First-principles data

Q: What does r²SCAN give for Ta4MoMn (space group P4/mmm)?
A: The unit cell volume is 97.80 Å³ and the number of atoms in the cell is 6.

Q: What does PET-OMAD-S (machine-learned potential) give for ordered In2CS0.5Se0.5 (space group I-4)?
A: The unit cell volume (16 atoms) is 338.5 Å³.

Task: estimate the r²SCAN result for Ba2RhZrO6 (space group Fm-3m).
Answer: unit cell volume (Z = 4) 548.4 Å³

Task: estimate the GGA-PBEsol result for Th2S3-type dititanium trioxide (space group Pnma).
Answer: unit cell volume 177.2 Å³ and number of atoms in the cell 20

Task: estimate the r²SCAN result for Fe6Ge5 (space group C2/m).
Answer: unit cell volume (Z = 4) 579.5 Å³ and volume per atom 13.17 Å³

Task: estimate the CHGNet 0.3.0 (machine-learned potential) result for AlB2-type scandium diboride.
Answer: unit cell volume 30.39 Å³, number of formula units Z 1 and volume per atom 10.13 Å³

Q: What does MS-B86bl give for ordered In0.5Ga0.5As0.25Sb0.75 (space group P4mm)?
A: The unit cell volume is 199.6 Å³, the number of atoms in the cell is 8 and the volume per atom is 24.95 Å³.

Task: estimate the SevenNet-l3i5 (machine-learned potential) result for Hf2ZrSiO8 (space group Amm2).
Answer: unit cell volume 268.9 Å³, number of atoms in the cell 24 and volume per atom 11.20 Å³

Q: What does r²SCAN give for Ti4AlBi (space group C2/m)?
A: The unit cell volume is 215.3 Å³ and the number of atoms in the cell is 12.

Task: estimate the GGA-PBEsol result for SrLa2SnO6 (space group R-3).
Answer: unit cell volume (hexagonal axes) 464.5 Å³ and number of formula units Z 3

Task: estimate the HSEsol result for gamma′-trinickel aluminide.
Answer: unit cell volume (4 atoms) 43.12 Å³

Task: estimate the GGA-PBEsol result for Nb5Pd (space group P4/mmm).
Answer: unit cell volume (Z = 1) 102.3 Å³

Q: What does SCAN give for Mg7CdSi4 (space group P-43m)?
A: The unit cell volume is 251.8 Å³ and the number of formula units Z is 1.

Q: What does HSE12s give for TaSnSe2 (space group P-6m2)?
A: The unit cell volume is 93.40 Å³ and the number of atoms in the cell is 4.

Q: What does r²SCAN give for ScTiSn (space group P4/nmm)?
A: The unit cell volume (Z = 2) is 129.7 Å³.

Q: What does GGA-PBEsol give for NbPtGe (space group P21/m)?
A: The unit cell volume (18 atoms) is 284.2 Å³.